Computed values

MgNb4O10 in P1, no. 1 was studied in r²SCAN, where its volume of the conventional unit cell (15 atoms) equals 177.3 Å³.